{"formula": "NaAgF4", "sg": "I4/mcm", "xc": "HSE06", "high-frequency dielectric constant": 2.52, "index of refraction (n)": 1.59, "Δn": 0.064, "below-gap reflectance": 0.052, "α_el [Å³ per formula unit]": 6.36}